Calculations on C40 VSi2 (space group P6222) (-1% biaxial strain in the (11-20) plane) with HSE yield a density of electronic states g(E) within roughly 0.2 eV on either side of the Fermi level of 0.363 states/eV per atom, a total energy per atom referenced to zero strain of 4.096 meV/atom and a direction-averaged in-plane stress σip (positive for tension) of -5.448 GPa.

With r2SCAN-L, we obtain for Ru2GeO (space group R3m) a density of electronic states g(E) within roughly 0.2 eV on either side of the Fermi level of 0.820 states/eV per atom and a ⟨vF⟩ of 2.601 10⁵ m/s.

Calculations on MgCoPb (space group P4/nmm) with r²SCAN yield a density of electronic states g(E) within roughly 0.2 eV on either side of the Fermi level of 0.592 states/eV per atom, a G_VRH of 31.50 GPa, a Young's modulus (Voigt–Reuss–Hill average) of 82.43 GPa, a C11 of 138.3 GPa, a C12 of 37.91 GPa and a C13 of 39.96 GPa.

Calculations on TiCu4 (space group I4/m) (+3% biaxial strain in the (001) plane) with BLYP yield a density of electronic states g(E) within roughly 0.2 eV on either side of the Fermi level of 0.507 states/eV per atom.

Calculations on ordered Hf0.5Ti0.5Si (space group Amm2) with r²SCAN yield a density of electronic states g(E) within roughly 0.2 eV on either side of the Fermi level of 0.292 states/eV per atom, a ⟨vF⟩ of 3.983 10⁵ m/s, an isotropically averaged Drude plasma energy of 3.270 eV and a direction-averaged ρλ of 23.84 10⁻¹⁶ Ω m².

Calculations on Sn3CdS4 (space group Pm-3m) with r²SCAN yield a density of electronic states g(E) within roughly 0.2 eV on either side of the Fermi level of 0.130 states/eV per atom, a G_VRH of 31.70 GPa, a Young's modulus (Voigt–Reuss–Hill average) of 81.57 GPa, a C11 of 143.6 GPa, a C12 of 23.83 GPa and a C44 of 20.10 GPa.

With optPBE-vdW, we obtain for Pt2NiAl3 (space group P4/mmm) a density of electronic states g(E) within roughly 0.2 eV on either side of the Fermi level of 0.361 states/eV per atom.

With r²SCAN, we obtain for a (010) thin film of MoPt5 (about 12 Å thick, with Au for the outermost Pt) a density of electronic states g(E) within roughly 0.2 eV on either side of the Fermi level of 0.663 states/eV per atom.

Calculations on ordered BaZnGe0.5Sn0.5 (space group P-6m2) (+1.5% uniaxial strain along [0001]) with r²SCAN yield a density of electronic states g(E) within roughly 0.2 eV on either side of the Fermi level of 0.239 states/eV per atom and a uniaxial stress (+ tensile, − compressive) of 0.815 GPa.

Calculations on Fe5Co3PtNi (space group P4mm) with LDA yield a density of electronic states g(E) within roughly 0.2 eV on either side of the Fermi level of 0.933 states/eV per atom, a spin polarization near EF of -58.72 % and a highest spin moment of any atom of 2.682 Bohr magnetons.

With GGA-PBEsol, we obtain for Sc3Se2S2 (space group C2/m) (+2% uniaxial strain along [010]) a density of electronic states g(E) within roughly 0.2 eV on either side of the Fermi level of 0.443 states/eV per atom, a total energy per atom referenced to zero strain of 2.498 meV/atom and a uniaxial stress (+ tensile, − compressive) of 1.919 GPa.

Calculations on Mn5Pt (space group P-62m) (on the lattice of Mn5Ni) with TPSS yield a density of electronic states g(E) within roughly 0.2 eV on either side of the Fermi level of 1.142 states/eV per atom.

With HISS, we obtain for MgIn3 (space group I4/mmm) (on the lattice of TiIn3) a density of electronic states g(E) within roughly 0.2 eV on either side of the Fermi level of 0.306 states/eV per atom and a ⟨vF⟩ of 15.07 10⁵ m/s.

Calculations on VMo5Ge2 (space group P-4m2) with r²SCAN yield a density of electronic states g(E) within roughly 0.2 eV on either side of the Fermi level of 0.512 states/eV per atom.

Calculations on Co4HfTaSi4 (space group Cmmm) with r2SCAN+rVV10 yield a density of electronic states g(E) within roughly 0.2 eV on either side of the Fermi level of 0.396 states/eV per atom.

Calculations on RhAu4 (space group Immm) with vdW-DF-cx yield a density of electronic states g(E) within roughly 0.2 eV on either side of the Fermi level of 0.844 states/eV per atom.